DFT results

When a N-on-P substitution in AlSiP3 [#62] (Wyckoff position 4c at (0.11, 0.25, 0.09), growth conditions giving the defect its lowest formation energy) is calculated with r2SCAN with HSE06 band edges, the defect formation energy E^f for a mid-gap Fermi level is 1.86 eV.
When YMg2Pd9 [#166] is calculated with DFT-r2SCAN, the ħω_p is 3.76 eV, the rms Fermi velocity ⟨v_F²⟩^(1/2) is 3.46 ×10⁵ m/s, the ρ·λ is 13.8 ×10⁻¹⁶ Ω m², the lowest plasma frequency ωp is 3.07 eV, the ωp,max is 4.07 eV and the resistivity–mean free path product along the best axis is 12.6 ×10⁻¹⁶ Ω m².
When Cd3ZnTe4 [#215] is calculated with r2SCAN+rVV10, the K/μ is 2.87, the longitudinal speed of sound is 3.38 km s⁻¹, the transverse acoustic velocity is 1.65 km s⁻¹, the average sound velocity is 1.85 km s⁻¹, the Debye characteristic temperature is 172 K and the κph,min is 0.36 W/m-K.
We ran r2SCAN+SOC on p-type carriers in Si2Se [#63] (remark: The undoped crystal's own electrons and holes change the coefficient by 10 μV/K or more up to 10¹⁹ per cm³ at 300 K, up to 10²⁰ at 600 K and up to 10²⁰ at 900 K, and the second set's often at heavier doping and lower temperature too. Those values, of which some even have their sign reversed, hang on the gap, and on giving electrons and holes the same relaxation time. r2SCAN usually makes a gap too narrow. HSE06 gives these bands a gap of 0.50 eV) and found that its Seebeck coefficient S at T = 600 K and doping concentration 1e+18 cm⁻³ is -14 μV K⁻¹, its Seebeck coefficient S at T = 600 K and doping concentration 1e+19 cm⁻³ is 35 μV K⁻¹ and its Seebeck coefficient S at T = 600 K and doping concentration 1e+20 cm⁻³ is 119 μV K⁻¹.